K2IrOs3O12 (C2), 189Os Mössbauer parameters / r²SCAN / mean isomer shift against a source of ¹⁸⁹Ir: -0.74 mm/s